Computed values

Calculations on Pt substituting for Si in MnFe2Si [Fm-3m] (1 in 8) with PBEsol+DMFT yield a largest lasting magnetic moment of any d shell in the paramagnetic regime of 2.583 μB and a largest instantaneous d-shell magnetic moment of 2.969 μB.

With r2SCAN shifted to the HSE06 gap, we obtain for PuRbS$_4$ [P4/nbm, no. 125] a theoretical absorption threshold measured from the band-gap energy of 0.09 eV, an absorption threshold for vertical transitions at α = 10 μm⁻¹ of 2.20 eV, a 589 nm absorption coefficient due to k-conserving transitions of 0.00 per μm and an ideal solar cell efficiency for a 0.5 μm thick absorber with direct absorption only of 17.9 %.

Calculations on CuW$_2$Ta$_2$ [I4/mmm, no. 139] with r2SCAN yield a theoretical bandgap energy of 0.00 eV.

Calculations on Ti$_2$MnNiO$_6$ [R3, no. 146] with r2SCAN+U yield a m$_e$* of 12.00 m0.

With r2SCAN, we obtain for Zr4Ru3Rh [Pmmm] a Zr–Ru nearest-neighbor distance of 2.81 Å and a Zr–Rh nearest-neighbor distance of 2.83 Å.

Calculations on CuNiBa$_2$Sb$_2$ [P-6m2, no. 187] with r2SCAN+rVV10 yield a plasma energy of 2.82 eV, an RMS Fermi velocity of 3.92 ×10⁵ m/s, an electrical resistivity times electron MFP of 30.5 ×10⁻¹⁶ Ω m², an ω$_p$,min of 0.23 eV, a ħω_p (max) of 3.45 eV and a ρλ product along the best axis of 20.5 ×10⁻¹⁶ Ω m².

With r2SCAN with HSE06 band edges, we obtain for the Zn self-interstitial (Zn$_{i}$) in Zn$_4$B$_6$O$_{13}$ [I-43m, no. 217] (in the growth that favours it most) (remark: further charges may be stable) a defect formation enthalpy with the Fermi energy at midgap of 2.11 eV.

With PET-OMAD-S (machine-learned potential), we obtain for Ge$_3$Si$_{11}$ [R3m, no. 160] a bulk elastic modulus of 83 GPa.

Calculations on RbFeH4 [C2/m] with r2SCAN yield a magnetic moment of 0.00 μ_B/atom.

With r2SCAN, we obtain for Co$_2$VTaGe$_2$ [Pm, no. 6] an energy above the convex hull of 13 meV atom⁻¹, a cohesive energy of 5.38 eV atom⁻¹, a density of 9.50 g cm⁻³ and a formation energy with SOC of -0.411 eV atom⁻¹.

With r2SCAN, we obtain for CaSc2Se4 [Fd-3m] an electron effective mass in the lightest direction of 0.72 m0, an electron effective mass in the heaviest direction of 0.72 m0, an energy of the next band above the CBM at the same k-point, relative to the CBM of 0.00 eV, a closest approach in energy of the next band to the lowest conduction band in the vicinity of the CBM of 0.00 eV, an energy separation between the CBM and the opposite-spin conduction band edge of 0.00 eV and a hole effective mass in the lightest direction of 2.09 m0.

With r2SCAN+rVV10, we obtain for NpBrCl$_4$ [P-1, no. 2] an atomic volume of 30.2 A^3/atom.